First-principles data

A15 Ta3Ge in Pm-3n | DFT-r2SCAN | interband ε2 (0.5 eV): 69 | interband ε2 (0.75 eV): 44 | interband ε2 (1 eV): 28 | interband ε2 (1.25 eV): 23 | interband ε2 (1.5 eV): 32 | interband ε2 (2 eV): 29
MgHgO2 in R-3m | DFT-r2SCAN | shear modulus: 29 GPa | Young's modulus: 81 GPa
PdAu2Bi2Sb2 in C2/m | r2SCAN+rVV10 | permittivity at 633 nm (ε1): -9.8 | permittivity at 633 nm (ε2): 23
tetragonal CdSnAs2(100) with a tetragonal CdSnP2(100) overlayer, lattice match 2 | r2SCAN+rVV10 with dielectric-dependent hybrid r2SCAN band edges (remark: not checked against measurements) | valence offset (film less substrate): -0.41 eV | conduction offset (film less substrate): 0.69 eV